DFT results

Zr6Fe2Ir (Immm, #71); r²SCAN; magnetic moment 0.00 μB per formula unit
Tl5NdS4 (C2/m, #12); HSEsol (remark: 4f moments left out); magnetic moment 0.00 μB per formula unit
AuFeOS (Cmme, #67); r²SCAN; magnetic moment 0.00 μB per formula unit
Na2MgSe2 (Pbcn, #60); r²SCAN+rVV10; magnetic moment 0.00 μB per formula unit
TiNb2Au2 (I4mm, #107); r²SCAN; magnetic moment 0.00 μB per formula unit
ZnP2O6 (C2); r²SCAN; magnetic moment 0.00 μB per formula unit
Mn9Te8 (P1); r²SCAN+rVV10; magnetic moment 0.00 μB per formula unit
pyrargyrite Ag3SbS3 (R3c, #161); PBEsol; magnetic moment 0.00 μB per formula unit
NaCaLuF6 (Imm2, #44); r²SCAN; magnetic moment 0.00 μB per formula unit
HfTiNb2C4 (Cmmm, #65); r²SCAN; magnetic moment 0.00 μB per formula unit
LiBiTe2 (P4mm, #99); r²SCAN+D4; magnetic moment 0.00 μB per formula unit
CsRb2Hf3Ge3TaO16 (Cm); PBE0; magnetic moment 0.00 μB per formula unit
TiSiSe3 (R-3, #148); HSE06+D3; magnetic moment 0.00 μB per formula unit
NbMnB3 (Cmcm, #63); r²SCAN; magnetic moment 0.00 μB per formula unit
MoInOCl4 (C2); r²SCANh (remark: another spin order may be lower); magnetic moment 1.00 μB per formula unit
Ag6HgSiSe6 (Pmn2_1, #31); r²SCAN+rVV10; magnetic moment 0.00 μB per formula unit